DFT results

Al₂O₃-HfO₂-Ta₂O₅ glass (38.3 mol% Al₂O₃ and 3.5 mol% Ta₂O₅, balance HfO₂); r2SCAN+rVV10 (remark: a learned potential made the glass); cv (harmonic, 100 K): 0.138 kJ/(kg K); cv (harmonic, 150 K): 0.219 kJ/(kg K); cv (harmonic, 200 K): 0.288 kJ/(kg K); cv (harmonic, 250 K): 0.343 kJ/(kg K); cv (harmonic, 300 K): 0.385 kJ/(kg K); cv (harmonic, 400 K): 0.441 kJ/(kg K)
SiO₂-MgO glass (36 mol% MgO, balance SiO₂); r2SCAN+rVV10 (remark: a learned potential made the glass); cv (harmonic, 100 K): 0.275 kJ/(kg K); cv (harmonic, 150 K): 0.443 kJ/(kg K); cv (harmonic, 200 K): 0.581 kJ/(kg K); cv (harmonic, 250 K): 0.693 kJ/(kg K); cv (harmonic, 300 K): 0.784 kJ/(kg K); cv (harmonic, 400 K): 0.918 kJ/(kg K)
amorphous Si75Al25 oxide; r2SCAN+rVV10 (remark: a learned potential made the glass); cv (harmonic, 500 K): 0.979 kJ/(kg K); cv (harmonic, 600 K): 1.04 kJ/(kg K)
amorphous As17Ge10Se73; r2SCAN+rVV10 (remark: a learned potential made the glass); cv (harmonic, 500 K): 0.315 kJ/(kg K); cv (harmonic, 600 K): 0.317 kJ/(kg K)
amorphous Zr50Ti36Bi14 oxide; r2SCAN+rVV10 (remark: a learned potential made the glass); cv (harmonic, 500 K): 0.533 kJ/(kg K); cv (harmonic, 600 K): 0.550 kJ/(kg K)
Si₀.₆₅Ba₀.₃₅OxNy glass (N/(N+O) = 0.55); r2SCAN+rVV10 (remark: a learned potential made the glass); cv (harmonic, 100 K): 0.185 kJ/(kg K); cv (harmonic, 150 K): 0.267 kJ/(kg K); cv (harmonic, 200 K): 0.335 kJ/(kg K); cv (harmonic, 250 K): 0.391 kJ/(kg K); cv (harmonic, 300 K): 0.438 kJ/(kg K); cv (harmonic, 400 K): 0.506 kJ/(kg K)
H₁₃N₂₆O₈Si₅₃ glass (2.185 g/cm3); r2SCAN+rVV10 (remark: a learned potential made the glass); cv (harmonic, 100 K): 0.251 kJ/(kg K); cv (harmonic, 150 K): 0.418 kJ/(kg K); cv (harmonic, 200 K): 0.559 kJ/(kg K); cv (harmonic, 250 K): 0.675 kJ/(kg K); cv (harmonic, 300 K): 0.768 kJ/(kg K); cv (harmonic, 400 K): 0.901 kJ/(kg K)
amorphous Ta52Ti21Nb7Te20 oxide; r2SCAN+rVV10 (remark: a learned potential made the glass); cv (harmonic, 500 K): 0.419 kJ/(kg K); cv (harmonic, 600 K): 0.434 kJ/(kg K)